DFT results

formula; symmetry; functional; spectral reflectance R(λ) at 450 nm [%]; spectral reflectance R(λ) at 550 nm [%]; spectral reflectance R(λ) at 633 nm [%]; spectral reflectance R(λ) at 650 nm [%]
AlPdBa; P213; DFT-r2SCAN; 45; 56; 55; 54
In3Au4Si; Pmm2; DFT-r2SCAN; 78; 78; 80; 79
MnCaAs2; P4/nmm; DFT-r2SCAN; 34; 37; 39; 39
V2TiP; Cmcm; DFT-r2SCAN; 52; 54; 54; 55
MgY2P; R-3m; r2SCAN+rVV10; 47; 42; 32; 31
Y2Ge3; P4/mbm; DFT-r2SCAN; 51; 52; 59; 60
InAg2La2; P4/mbm; DFT-r2SCAN; 48; 52; 54; 54
BiAuAgPd; F-43m; DFT-r2SCAN; 58; 65; 63; 61
Ag8Ge; I4/mmm; DFT-r2SCAN; 74; 78; 82; 83
Pt6RhBa3B2; R-3m; DFT-r2SCAN; 46; 47; 53; 54
InAg3; I4/mmm; DFT-r2SCAN; 72; 69; 77; 79
PtBaSb2; Cmcm; r2SCAN+rVV10; 43; 45; 47; 47
AuMnLaGe2; I-4m2; DFT-r2SCAN; 51; 50; 45; 45
Mg6Pd5Zn; Immm; DFT-r2SCAN; 58; 65; 77; 80
AlZn3Ag12; P4/mmm; DFT-r2SCAN; 74; 77; 83; 86
Sc2NiRhAl4; Amm2; DFT-r2SCAN; 48; 51; 55; 55
Sn3Pd7; C2/m; DFT-r2SCAN; 51; 58; 61; 62
Sc8Ge3AsTe4; R-3m; DFT-r2SCAN; 39; 38; 45; 45
Sc2MgAu3; P-3m1; DFT-r2SCAN; 38; 42; 60; 63
NiRhSn2; Pmc21; DFT-r2SCAN; 49; 52; 56; 57
Zn2RuMn; I4/mmm; DFT-r2SCAN; 58; 55; 50; 49
Ag4Sc; I4/mmm; DFT-r2SCAN; 52; 53; 52; 54
Al3Zn4AgCa2; P-4m2; DFT-r2SCAN; 54; 54; 69; 70
Sc4GeBiSe2; P2/m; DFT-r2SCAN; 38; 42; 42; 42
BiY4SbSe2; P2/m; r2SCAN+rVV10; 35; 28; 28; 28
MnZr2Hf3; Cmmm; DFT-r2SCAN; 56; 54; 55; 55
HfY3P4; Cmmm; DFT-r2SCAN; 38; 37; 33; 32
Sc2Se; C2/m; DFT-r2SCAN; 36; 42; 42; 42
AgPdLa; Pmma; DFT-r2SCAN; 47; 44; 42; 44
GaRuV6; Pm-3; DFT-r2SCAN; 59; 62; 66; 67
SnRhRuTi; F-43m; DFT-r2SCAN; 56; 50; 50; 50
ordered YTa0.5Nb0.5Ge; P-4m2; DFT-r2SCAN; 50; 46; 48; 49